{"formula": "ZnMnCl4", "sg": "P2/m, monoclinic", "xc": "r²SCAN with spin–orbit coupling", "magnetocrystalline anisotropy constant [MJ/m³]": 0.055, "E_MAE [meV per magnetic atom]": 0.045}
{"formula": "crednerite CuMnO2", "xc": "r²SCAN with spin–orbit coupling", "magnetocrystalline anisotropy constant [MJ/m³]": 2.03, "E_MAE [meV per magnetic atom]": 0.59}
{"formula": "Sr2GaRuO6", "sg": "Fm-3m, cubic", "xc": "r²SCAN with spin–orbit coupling", "magnetocrystalline anisotropy constant [MJ/m³]": 0.31, "E_MAE [meV per magnetic atom]": 0.23}